{"compound": "tetragonal ZrVPb", "space_group": "I4/mmm", "system": "using the ZrVSb cell parameters", "method": "PET-MAD-S 1.6 (machine-learned potential)", "lowest zone-centre optic mode frequency (negative when imaginary) [1/cm]": 65.02}
{"compound": "tetragonal LiAg2SbS4", "space_group": "I-4", "system": "+0.5% axial strain in the [110] direction", "method": "HSE06", "lowest zone-centre optic mode frequency (negative when imaginary) [1/cm]": 34.73}
{"compound": "laitakarite (Bi4Se3)", "system": "-1.5% axial strain in the [1-100] direction", "method": "rVV10", "lowest zone-centre optic mode frequency (negative when imaginary) [1/cm]": 25.10}
{"compound": "CaGeN", "space_group": "P4/nmm", "system": "+3% uniaxial strain along [001]", "method": "HISS", "lowest zone-centre optic mode frequency (negative when imaginary) [1/cm]": 133.8}
{"compound": "trigonal In2GeSb2Te7", "space_group": "P-3m1", "method": "r2SCAN+rVV10", "lowest zone-centre optic mode frequency (negative when imaginary) [1/cm]": -49.83}
{"compound": "orthorhombic Al4As3Sb", "space_group": "Pmm2", "method": "r²SCAN", "lowest zone-centre optic mode frequency (negative when imaginary) [1/cm]": 73.42, "Tr(κ_L)/3 at 300 K [W/(m K)]": 51.28, "κ_l,avg (300 K, no isotope scattering) [W/(m K)]": 52.14}
{"compound": "tetragonal Ga2SiTe", "space_group": "I-42d", "method": "r²SCAN", "lowest zone-centre optic mode frequency (negative when imaginary) [1/cm]": 65.03}
{"compound": "tetragonal Pb2GeSn", "space_group": "P-4m2", "method": "LDA", "lowest zone-centre optic mode frequency (negative when imaginary) [1/cm]": 21.88}
{"compound": "rhombohedral Ca3Sb2S4Te2", "space_group": "R-3m", "system": "+1.5% (0001) biaxial strain", "method": "rVV10", "lowest zone-centre optic mode frequency (negative when imaginary) [1/cm]": 24.96}
{"compound": "tetragonal Ga5P4Sb", "space_group": "I-4m2", "method": "PET-OMAD-S (machine-learned potential)", "lowest zone-centre optic mode frequency (negative when imaginary) [1/cm]": 54.00}
{"compound": "Mg2Zn2SeTe3", "space_group": "Cm", "system": "on the lattice of Mg2Zn2STe3", "method": "r²SCAN", "lowest zone-centre optic mode frequency (negative when imaginary) [1/cm]": 40.31, "one-third of the trace of the high-frequency dielectric tensor": 6.047, "long-wavelength refractive index n_∞ averaged over polarisation directions": 2.459}
{"compound": "antiperovskite Ti3InN", "system": "-2% (001) biaxial strain", "method": "LDA", "lowest zone-centre optic mode frequency (negative when imaginary) [1/cm]": 168.4}
{"compound": "BaCaOS", "space_group": "P63mc", "method": "r²SCAN", "lowest zone-centre optic mode frequency (negative when imaginary) [1/cm]": 50.07, "one-third of the trace of the high-frequency dielectric tensor": 3.671, "long-wavelength refractive index n_∞ averaged over polarisation directions": 1.916, "birefringence (n_e − n_o)": -0.009}
{"compound": "orthorhombic In3GaN2As2", "space_group": "Amm2", "method": "PBEsol", "lowest zone-centre optic mode frequency (negative when imaginary) [1/cm]": 44.08}
{"compound": "trigonal TlMgYCl6", "space_group": "P312", "method": "PET-OMat-S (machine-learned potential)", "lowest zone-centre optic mode frequency (negative when imaginary) [1/cm]": 33.40}
{"compound": "PbMg5Se6", "space_group": "C2/m", "method": "r²SCAN", "lowest zone-centre optic mode frequency (negative when imaginary) [1/cm]": 66.08}
{"compound": "cubic NaLi3TiS4", "space_group": "P-43m", "method": "PET-OMat-S (machine-learned potential)", "lowest zone-centre optic mode frequency (negative when imaginary) [1/cm]": 111.6, "Tr(κ_L)/3 at 300 K [W/(m K)]": 3.390, "κ_l,avg (300 K, no isotope scattering) [W/(m K)]": 3.401}
{"compound": "orthorhombic V4AlMo3", "space_group": "Fmmm", "method": "HISS", "lowest zone-centre optic mode frequency (negative when imaginary) [1/cm]": 152.4}
{"compound": "monoclinic Mg2V2O7", "space_group": "C2/m", "method": "PBEsol", "remark": "doubtful: two programs disagree under PBEsol", "lowest zone-centre optic mode frequency (negative when imaginary) [1/cm]": 82.86}
{"compound": "tetragonal Al3N2As", "space_group": "I-4m2", "method": "PBEsol", "lowest zone-centre optic mode frequency (negative when imaginary) [1/cm]": 130.8}
{"compound": "rhombohedral Rh2NiAl4", "space_group": "R-3m", "method": "PBEsol", "lowest zone-centre optic mode frequency (negative when imaginary) [1/cm]": 108.0}
{"compound": "tetragonal HfSiSe", "space_group": "P4/nmm", "system": "biaxially strained by +2% in the (100) plane, cell otherwise fixed", "method": "PET-OMat-S (machine-learned potential)", "lowest zone-centre optic mode frequency (negative when imaginary) [1/cm]": 79.59}
{"compound": "orthorhombic FeNbO4", "space_group": "Pnc2", "method": "SevenNet-0 (machine-learned potential)", "remark": "not the ground state", "lowest zone-centre optic mode frequency (negative when imaginary) [1/cm]": 114.9}
{"compound": "trigonal GaGeO3", "space_group": "P-31m", "system": "-3.6% [11-20] uniaxial strain, lateral dimensions fixed", "method": "PBEsol", "lowest zone-centre optic mode frequency (negative when imaginary) [1/cm]": 139.4, "one-third of the trace of the high-frequency dielectric tensor": 4.014, "long-wavelength refractive index n_∞ averaged over polarisation directions": 2.003}